Q: What does GGA-PBEsol give for BaCu2GeS4 (P3121) (at 1 GPa) (remark: without LO-TO splitting)?
A: The ω_max(Γ) is 392 cm-1.

Q: What does r2SCAN+rVV10 give for monoclinic Cd₃PI₂Br (Pm, #6)?
A: The average volume per atom is 34 Å³ per atom.

Q: What does r²SCAN give for orthorhombic Ti₄ZnBi (Cmmm, #65)?
A: The Ti 3d electron count per atom (filled states) is 3.0, the normalized first moment of the occupied Ti 3d projected density of states about EF is -1.30 eV, the Zn 3d electron count per atom (filled states) is 9.9, the normalized first moment of the occupied Zn 3d projected density of states about EF is -7.22 eV, the Bi 6s electron count per atom (filled states) is 1.6 and the normalized first moment of the occupied Bi 6s projected density of states about EF is -12.21 eV.

Task: estimate the r²SCAN result for tetragonal LaNiGa₃ (I4mm, #107).
Answer: transition temperature Tc calculated with μ* set to 0.10 1.3 K and transition temperature Tc calculated with μ* set to 0.16 0.33 K

Task: estimate the HSE result for the (11-1) surface of La2W3O12 (C2/c) (ending in half a plane of O over O, O, WO, half a plane of O and La, from the bulk band edges).
Answer: conduction band minimum below the vacuum level 4.2 eV

Task: estimate the r2SCAN+rVV10 result for La3InSb (Fmmm).
Answer: saturation magnetization 0.080 T and degree of spin polarisation at the Fermi energy 35 %

Q: What does r²SCAN give for orthorhombic Y₃Au₂Zn₉ (Immm, #71)?
A: The resistivity–mean free path product along the worst axis is 25.9 ×10⁻¹⁶ Ω m².

Task: estimate the r²SCAN result for CdGaPS (R3m).
Answer: conduction-band effective mass 0.14 m_e

Q: What does r2SCAN+rVV10 give for Ba3As2P (P-62m)?
A: The mass per unit volume is 4.72 g/cm3, the formation energy ΔEcp relative to the most competing phases is 9 meV atom⁻¹ and the cohesive energy is 4.01 eV/atom.

Q: What does r2SCAN+rVV10 give for SbS6IF6 (P2/c)?
A: The Sb-site Vzz is -1.37 ×10²¹ V/m², the (Vxx − Vyy)/Vzz at the Sb site is 0.67, the magnitude of CQ(Sb) is 18.0 MHz, the highest nuclear quadrupole resonance frequency of antimony is 5.04 MHz, the I-site Vzz is 155 ×10²¹ V/m² and the (Vxx − Vyy)/Vzz at the I site is 0.04.

Q: What does r²SCAN give for orthorhombic TiNb₅ (Cmmm, #65)?
A: The enthalpy of formation is 0.0 eV/atom.

Q: What does r²SCAN give for Sr2Ga3Al4Ge (P-4m2)?
A: The λ at the reflectance dip is 740 nm and the reflectivity at the dip wavelength is 53 %.

Q: What does r2SCAN+U give for orthorhombic Tl₂PbNiF₆ (Pmmn, #59)?
A: The enthalpy of formation is -2.2 eV/atom.

Q: What does r²SCAN give for tetragonal AuCu₂Zn (I4/mmm, #139)?
A: The phonon-limited in-plane resistivity ρab at 300 K is 4.047 μΩ-cm, the ρph(300 K) along c is 4.223 μΩ-cm, the electron-phonon coupling constant λ is 0.270 and the electron MFP at 300 K is 19.49 nm.

Task: estimate the r²SCAN result for triclinic ZnNbF₆ (P-1, #2).
Answer: me* (DOS) 3.8 m_e, electron effective density of states (Nc) at 300 K 1.9e+20 cm^-3, E(next same-spin CB) − E(lowest CB) 0.04 eV, energy separation to the opposite-spin conduction band minimum 0.48 eV, valence-band hole effective mass 12 m_e and effective hole mass for density of states calculations 9.2 m_e

Q: What does r2SCAN + spin-orbit coupling give for holes in X2-Y₂SiO₅ (C2/c, #15)?
A: The peak relaxation-time-normalized power factor at 300 K is 11 ×10¹⁰ W/(m K² s).